Al₃Zr₄C₆ in #194 was studied in r2SCAN meta-GGA, where its unit cell volume equals 320.6 Å³ and its number of atoms in the cell equals 26. Si₃GeS₄ in #8 was studied in r2SCAN+D3(BJ), where its cell volume V equals 360.4 Å³ and its number of formula units Z equals 2. hcp lutecium was studied in GGA-PBE, where its unit cell volume equals 58.36 Å³, its number of atoms in the cell equals 2 and its volume per atom equals 29.18 Å³. Within r2SCAN meta-GGA, PtFe₄V in #216 is found to have a unit cell volume (24 atoms) of 307.2 Å³. GaInSeTe in #156 was studied in MACE-MPA-0+D3(BJ) (machine-learned potential), where its volume of the conventional unit cell equals 238.3 Å³ and its number of formula units Z equals 2. CdLiKO₂ in #156 was studied in vdW-DF-cx, where its unit-cell volume equals 73.69 Å³ and its number of atoms in the cell equals 5. Within GGA-PBE, Ti6RhIn in Pm-3 is found to have a unit cell volume (Z = 1) of 135.1 Å³. Within rVV10, α-PbO in P4/nmm is found to have a volume of the conventional unit cell of 77.01 Å³ and a number of formula units Z of 2. AuNi₄Lu in #216 was studied in r2SCAN meta-GGA, where its unit cell volume (24 atoms) equals 322.1 Å³ and its volume per atom equals 13.42 Å³. ordered Si₀.₁₂₅Ge₀.₈₇₅ in #215 was studied in GFN1-xTB (tight binding), where its cell volume V (8 atoms) equals 192.1 Å³. ordered InTe₀.₅Se₀.₅ in #69 was studied in HSE06 hybrid DFT, where its unit cell volume (32 atoms) equals 993.8 Å³. Within r2SCAN meta-GGA, Pt13Ag13B in R3 is found to have a unit cell volume (hexagonal axes, Z = 3) of 1286 Å³ and a volume per atom of 15.88 Å³. Within r2SCAN meta-GGA, HgAu₂GeTeSSe₂ in #1 (remark: doubtful: it relaxed to a cell whose proportions differ from the given one's by over 8%) is found to have a unit cell volume (8 atoms) of 216.7 Å³ and a volume per atom of 27.09 Å³. Within r2SCAN meta-GGA, Rb2LiMnH6 in P-3m1 is found to have a cell volume V of 147.0 Å³ and a number of formula units Z of 1. Bi2SeO6 in Ccce was studied in SevenNet-0 (machine-learned potential), where its cell volume V (Z = 4) equals 518.6 Å³. Within r2SCAN meta-GGA, Ag₃RhLa₄ in #25 is found to have a conventional cell volume (Z = 1) of 220.8 Å³. Within rVV10, ThCdBr₆ in #12 is found to have a cell volume of 540.2 Å³, a number of formula units Z of 2 and a volume per atom of 33.76 Å³. Within r2SCAN+rVV10, Se (elemental selenium) in #12 is found to have a unit-cell volume of 109.3 Å³ and a number of atoms in the cell of 4. rock-salt indium(II) selenide was studied in PBE+D3(BJ), where its cell volume equals 198.9 Å³ and its number of formula units Z equals 4. Within r2SCAN meta-GGA, BeEuSm₂O₅ in #14 is found to have a cell volume V (Z = 4) of 441.0 Å³. Ir₂SbAsTe₂ in #4 was studied in MACE-MPA-0 (machine-learned potential), where its cell volume equals 258.8 Å³ and its number of atoms in the cell equals 12. Within PET-OMAD-S (machine-learned potential), ordered MgZr₀.₅Ti₀.₅ in #99 is found to have a unit cell volume (4 atoms) of 82.97 Å³. Within GGA-PBE, monoclinic YLiO₂ is found to have a volume of the conventional unit cell of 211.0 Å³, a number of atoms in the cell of 16 and a volume per atom of 13.19 Å³. Pd₅CoTiSc in #123 was studied in r2SCAN meta-GGA, where its unit-cell volume equals 118.2 Å³ and its number of atoms in the cell equals 8.